Simulation summary

Calculations on monoclinic K$_4$Ge$_2$O$_{19}$B$_8$H$_2$ [No. 15] with r²SCAN yield a mean Bader basin volume (K) of 20.1 Å³, a mean Bader basin volume (Ge) of 7.7 Å³, a mean Bader basin volume (H) of 1.7 Å³, a mean Bader basin volume (B) of 1.4 Å³ and a mean Bader basin volume (O) of 15.7 Å³.
With r²SCAN, we obtain for SrRh2P2 [P3221] a mean Bader basin volume (Sr) of 17.8 Å³, a mean Bader basin volume (Rh) of 19.2 Å³ and a mean Bader basin volume (P) of 18.1 Å³.
With r²SCAN+rVV10, we obtain for C10H8FeN4O2 [P-1] a mean Bader basin volume (Fe) of 11.9 Å³, a mean Bader basin volume (C) of 10.5 Å³, a mean Bader basin volume (O) of 16.1 Å³, a mean Bader basin volume (N) of 13.5 Å³ and a mean Bader basin volume (H) of 6.2 Å³.
Calculations on orthorhombic Co$_6$YGe$_6$ [No. 71] with r²SCAN yield a mean Bader basin volume (Y) of 13.3 Å³, a mean Bader basin volume (Co) of 11.6 Å³ and a mean Bader basin volume (Ge) of 15.1 Å³.
With r²SCAN+rVV10, we obtain for Eu8(CN)(CN2)3I9 [P3m1] a mean Bader basin volume (Eu) of 20.9 Å³, a mean Bader basin volume (C) of 8.2 Å³, a mean Bader basin volume (N) of 16.1 Å³ and a mean Bader basin volume (I) of 46.8 Å³.
With r²SCAN, we obtain for monoclinic Cu$_2$RhLa$_8$ [No. 12] a mean Bader basin volume (La) of 29.3 Å³, a mean Bader basin volume (Rh) of 33.5 Å³ and a mean Bader basin volume (Cu) of 28.8 Å³.
Calculations on monoclinic ZnMg$_{12}$Ca$_{16}$ [No. 8] with r²SCAN yield a mean Bader basin volume (Ca) of 20.5 Å³, a mean Bader basin volume (Mg) of 46.6 Å³ and a mean Bader basin volume (Zn) of 50.6 Å³.
With r²SCAN+rVV10, we obtain for Cd2SeS [P-4m2] a mean Bader basin volume (Cd) of 21.3 Å³, a mean Bader basin volume (Se) of 34.0 Å³ and a mean Bader basin volume (S) of 30.0 Å³.
Calculations on SrCaAg [C2/m] with r²SCAN yield a mean Bader basin volume (Sr) of 28.0 Å³, a mean Bader basin volume (Ca) of 27.7 Å³ and a mean Bader basin volume (Ag) of 46.7 Å³.
Calculations on BiMoO4F [P21/c] with r²SCAN yield a mean Bader basin volume (Bi) of 16.4 Å³, a mean Bader basin volume (Mo) of 10.6 Å³, a mean Bader basin volume (O) of 15.9 Å³ and a mean Bader basin volume (F) of 14.8 Å³.
With r²SCAN, we obtain for tetragonal InNi$_6$Mn [No. 123] a mean Bader basin volume (Mn) of 10.2 Å³, a mean Bader basin volume (Ni) of 11.9 Å³ and a mean Bader basin volume (In) of 14.0 Å³.
With r²SCAN, we obtain for rhombohedral AuAgPdLa [No. 160] a mean Bader basin volume (La) of 21.7 Å³, a mean Bader basin volume (Pd) of 22.2 Å³, a mean Bader basin volume (Ag) of 20.0 Å³ and a mean Bader basin volume (Au) of 25.4 Å³.
With r²SCAN, we obtain for monoclinic CaHfAs$_2$O$_8$ [No. 12] a mean Bader basin volume (Ca) of 12.7 Å³, a mean Bader basin volume (Hf) of 9.9 Å³, a mean Bader basin volume (As) of 7.8 Å³ and a mean Bader basin volume (O) of 16.2 Å³.
With r²SCAN+rVV10, we obtain for triclinic C$_{11}$H$_{12}$OS$_2$ [No. 2] a mean Bader basin volume (C) of 10.4 Å³, a mean Bader basin volume (H) of 6.1 Å³, a mean Bader basin volume (O) of 16.5 Å³ and a mean Bader basin volume (S) of 27.7 Å³.
With r²SCAN+rVV10, we obtain for monoclinic C$_9$H$_8$N$_3$O$_5$SV [No. 11] a mean Bader basin volume (V) of 7.6 Å³, a mean Bader basin volume (C) of 9.4 Å³, a mean Bader basin volume (O) of 17.1 Å³, a mean Bader basin volume (N) of 12.8 Å³, a mean Bader basin volume (H) of 4.3 Å³ and a mean Bader basin volume (S) of 24.1 Å³.
Calculations on cubic SnNiCoMg [No. 216] with r²SCAN yield a mean Bader basin volume (Mg) of 5.2 Å³, a mean Bader basin volume (Co) of 15.9 Å³, a mean Bader basin volume (Ni) of 16.4 Å³ and a mean Bader basin volume (Sn) of 20.1 Å³.